Crystal  Space group  Functional  Result
K₈As₂Po  Immm, no. 71  r2SCAN+rVV10  nearest neighbours (K–K) 3.37 Å; nearest neighbours (K–As) 3.38 Å; nearest neighbours (K–Po) 3.59 Å
CrRb₂Br₂Cl₂  Cmce, no. 64  r2SCAN+U+rVV10  nearest neighbours (Cr–Cl) 2.39 Å; nearest neighbours (Cr–Br) 2.61 Å; nearest neighbours (Rb–Cl) 3.38 Å